## Al1 Au1 Se2 (Ibam), H$_{i}$ defect, in the growth limit that most favours this defect
r2SCAN+rVV10 with HSE06 band edges results
remark: further charges may be stable
E$_f$(q = +1, E$_F$ = E$_{VBM}$): 0.94 eV
E$_f$(q = 0, E$_F$ = E$_{VBM}$): 1.85 eV
E$_f$(q = -1, E$_F$ = E$_{VBM}$): 2.76 eV

## YAgSe2 (P212121), interstitial Y, in the growth that favours it most
r2SCAN with HSE06 band edges results
remark: further charges may be stable; From another starting structure this defect rearranged the whole cell, so a lower form exists, its energies are upper limits, and its levels may be wrong
E$_f$(q = +3, E$_F$ = E$_{VBM}$): 0.04 eV
E$_f$(q = +2, E$_F$ = E$_{VBM}$): 1.43 eV
E$_f$(q = +1, E$_F$ = E$_{VBM}$): 3.19 eV
E$_f$(q = 0, E$_F$ = E$_{VBM}$): 5.02 eV

## AgMgVO4 (Pnma), F on O's site, site 4c at 0.38 0.25 0.71, in equilibrium with the phases into which the crystal would decompose
r2SCAN with HSE06 band edges results
remark: further charges may be stable
E$_f$(q = +1, E$_F$ = E$_{VBM}$): -0.52 eV
E$_f$(q = 0, E$_F$ = E$_{VBM}$): 2.11 eV

## La5 N1 O2 S4 (C2/m), V$_{S}$ defect, Wyckoff position 4i (0.34, 0, 0.76), at the chemical potential limit that most favours the defect
r2SCAN with HSE06 band edges results
remark: further charges may be stable
E$_f$(q = +2, E$_F$ = E$_{VBM}$): -2.27 eV
E$_f$(q = 0, E$_F$ = E$_{VBM}$): 1.31 eV